DFT results

Task: estimate the HSE06+SOC result for ordered MgSnAs<sub>1.5</sub>P<sub>0.5</sub> [C2].
Answer: intrinsic S at 900 K -522 μV/K

Q: What does r²SCAN+SOC give for ZnSb<sub>2</sub> [P2<sub>1</sub>/c] (remark: The undoped crystal's own electrons and holes change the coefficient by 10 μV/K or more up to 10¹⁸ per cm³ at 600 K and up to 10¹⁹ at 900 K, and the second set's often at heavier doping and lower temperature too. Those values hang on the gap, and on giving electrons and holes the same relaxation time. r2SCAN usually makes a gap too narrow. HSE06 gives these bands a gap of 0.80 eV)?
A: The intrinsic S(300 K) along the σ<sub>max</sub> axis is 118 μV/K, the intrinsic S(600 K) along the σ<sub>max</sub> axis is 71 μV/K, the intrinsic S(900 K) along the σ<sub>max</sub> axis is 37 μV/K, the undoped Seebeck coefficient along the second-best conducting direction at 300 K is -117 μV/K, the undoped Seebeck coefficient along the second-best conducting direction at 600 K is 55 μV/K and the undoped Seebeck coefficient along the second-best conducting direction at 900 K is 81 μV/K.